compound; system; method; remark; standard deviation over sites of the +1/0 transition level above the valence band edge [eV]; standard deviation over sites of the -1/-2 transition level above the valence band edge [eV]; standard deviation over sites of the +1/-1 transition level above the valence band edge [eV]; standard deviation over sites of the 0/-2 transition level above the valence band edge [eV]; standard deviation over sites of the +1/-2 transition level above the valence band edge [eV]
glassy O75W25; O_i; HSE06; "this method failed its lab check; a learned potential made the glass"; 0.34; 0.35; 0.24; 0.30; 0.24